Simulation summary

| Crystal | Space group | System | Method | Result |
|---|---|---|---|---|
| Ca₂BiO₆As | Cmc2₁ | - | r²SCAN shifted to the HSE06 gap | long-wavelength refractive index 1.90; ε∞ 3.60; n(589 nm) 1.94; optical birefringence (λ → ∞) 0.084; birefringence Δn at 589 nm 0.092; reciprocal dispersive power 33 |
| GaRu₅Zr₂Si₂ | P4/mbm | - | r2SCAN | 4d-projected electron count per Zr site in the occupied bands 2.8; DOS-weighted average of E − EF over occupied Zr 4d states -2.62 eV; 4d-projected electron count per Ru site in the occupied bands 7.5; DOS-weighted average of E − EF over occupied Ru 4d states -2.60 eV; 4s-projected electron count per Ga site in the occupied bands 1.1; DOS-weighted average of E − EF over occupied Ga 4s states -7.06 eV |
| MgZrO₃ (magnesium zirconate) | R3c | (112̄0) face | r2SCAN | VBM depth below vacuum 6.87 eV |
| Ra3SrSn2O6 | P-3m1 | - | r2SCAN | 5s-projected electron count per Sn site in the occupied bands 1.3; occupied Sn 5s band center relative to the valence band maximum -4.73 eV; 5p-projected electron count per Sn site in the occupied bands 1.6; occupied Sn 5p band center relative to the valence band maximum -2.46 eV; 2p-projected electron count per O site in the occupied bands 5.2; occupied O 2p band center relative to the valence band maximum -2.20 eV |
| InGaZnO₄ (IGZO) | P2/m | Hf_In–Hf_In center, an ordered alloy | PBE0 | binding energy of the complex ((Hf_In–Hf_In) (q = +2) from Hf_In (q = +1) + Hf_In (q = +1), positive if bound) 0.04 eV |
| Ga₃MnV₁₂ | Pmmm | - | r2SCAN | main component Vzz of the EFG tensor at Mn 0.55 ×10²¹ V/m²; Mn-site field-gradient asymmetry parameter 0.64; magnitude of the Mn quadrupole coupling constant 4.36 MHz; max. NQR freq. (Mn) 1.22 MHz |
| MgCd2O3 | P-3m1 | +1.5% biaxial strain in the (0001) plane | r2SCAN | softest optical mode frequency at q = 0 (negative if unstable) 97.21 cm⁻¹; isotropic average of the lattice thermal conductivity tensor at room temperature 5.331 W/(m·K); phonon thermal conductivity κph in the plane normal to c at room temperature 5.293 W/(m·K); c-axis component of the lattice thermal conductivity tensor at room temperature 5.405 W/(m·K); isotopically pure lattice thermal conductivity κ_pure at room temperature, averaged over x, y and z 5.404 W/(m·K) |
| C₄H₁₀N₂S₄ | P2₁/c | +4.5% shear strain between [010] and [001] | LDA | electron effective mass 1.32 m_0 |